Calculated properties

With DFT (r2SCAN), we obtain for AgGa<sub>12</sub>La<sub>4</sub> [Im-3m] a field gradient Vzz (La) of 7.04 ×10²¹ V/m², a field gradient's asymmetry (La) of 0.00, a quadrupole coupling size (La) of 35.1 MHz, a highest NQR line (La) of 7.52 MHz and a field gradient Vzz (Ag) of 0.00 ×10²¹ V/m². Calculations on Fe2AlGe [P4/mmm] with DFT (r2SCAN) yield a field gradient Vzz (Fe) of -3.84 ×10²¹ V/m², a field gradient's asymmetry (Fe) of 0.06, a field gradient Vzz (Al) of 0.75 ×10²¹ V/m², a field gradient's asymmetry (Al) of 0.26, a quadrupole coupling size (Al) of 2.67 MHz and a highest NQR line (Al) of 0.791 MHz. With r2SCAN+rVV10, we obtain for C<sub>22</sub>H<sub>34</sub>I<sub>6</sub>N<sub>2</sub>Pd<sub>2</sub> [P-1] a field gradient Vzz (N) of -2.05 ×10²¹ V/m², a field gradient's asymmetry (N) of 0.12, a quadrupole coupling size (N) of 1.02 MHz and a highest NQR line (N) of 0.791 MHz. Calculations on H<sub>8</sub>Mg<sub>2</sub>OsRa [P4<sub>2</sub>/mmc] with DFT (r2SCAN) yield a field gradient Vzz (Ra) of -20.9 ×10²¹ V/m², a field gradient's asymmetry (Ra) of 0.10, a field gradient Vzz (Mg) of 1.41 ×10²¹ V/m², a field gradient's asymmetry (Mg) of 0.32, a quadrupole coupling size (Mg) of 6.79 MHz and a highest NQR line (Mg) of 2.00 MHz. Calculations on AcBaF<sub>8</sub>K<sub>2</sub> [I-4m2] with DFT (r2SCAN) yield a field gradient Vzz (F) of 1.83 ×10²¹ V/m² and a field gradient's asymmetry (F) of 0.63. Calculations on AgCl<sub>6</sub>MgMn [P-31c] with r2SCAN+U yield a field gradient Vzz (Ag) of -1.47 ×10²¹ V/m², a field gradient's asymmetry (Ag) of 0.00, a field gradient Vzz (Mg) of 0.15 ×10²¹ V/m², a field gradient's asymmetry (Mg) of 0.00, a quadrupole coupling size (Mg) of 0.732 MHz and a highest NQR line (Mg) of 0.220 MHz. With r2SCAN+rVV10, we obtain for Na<sub>2</sub>CaP<sub>2</sub>S<sub>6</sub>·8H<sub>2</sub>O [C2/c] a field gradient Vzz (Ca) of -1.39 ×10²¹ V/m², a field gradient's asymmetry (Ca) of 0.99, a quadrupole coupling size (Ca) of 1.37 MHz, a highest NQR line (Ca) of 0.264 MHz, a field gradient Vzz (P) of 0.91 ×10²¹ V/m² and a field gradient's asymmetry (P) of 0.95. With DFT (r2SCAN), we obtain for F<sub>6</sub>GeZr [Fm-3m] a field gradient Vzz (Zr) of 0.00 ×10²¹ V/m², a field gradient Vzz (Ge) of 0.00 ×10²¹ V/m², a field gradient Vzz (F) of 6.45 ×10²¹ V/m² and a field gradient's asymmetry (F) of 0.00.